Formula; Symmetry; Theory; Result
RbBe4As3; P4/mmm; PBEsol; volume of the unit cell (Z = 1) 140.9 Å³
orthorhombic Ca8As2S5; Cmc2_1; r²SCANh; "cell volume V (Z = 4) 1502 Å³; volume per atom 25.04 Å³"